DFT (r2SCAN) gives the (001) surface plane of AsSeTi (space group Immm, #71) (Se termination above Ti) an outward displacement of the outermost Se atoms relative to the slab centre of -0.42 Å.
r²SCAN shifted to the HSE06 gap gives silver(I) sulfide (Ag2S) (space group Cmcm, #63) a calculated absorption threshold measured from the band-gap energy of 0.17 eV, a direct absorption edge (α = 10 μm⁻¹) of 2.81 eV, a linear absorption coefficient (direct transitions, 589 nm) of 0.00 per μm and a photovoltaic efficiency limit of a 0.5 μm film from direct optical transitions of 14.3 %.
r²SCAN with HSE06 band edges gives Ga replacing Ge in rutile germanium oxide (at the chemical potential limit most favorable to the defect) (remark: further charges may be stable) a defect formation energy with E_F halfway between the VBM and CBM of 0.69 eV.
r²SCAN+rVV10 predicts that C11H10Cl2N2 (space group Cc, #9) has an average volume per atom of 10 A^3/atom.